At the r²SCAN level, a random alloy of ScSe0.5As0.5 in Fm-3m shows an average Sc–Se nearest-neighbor distance of 2.77 Å and an average Sc–As nearest-neighbor distance of 2.70 Å.
At the HSE level, monoclinic AgInW2O8 in P2/c (remark: without LO-TO splitting) shows a top zone-centre optical mode of 993 cm^-1.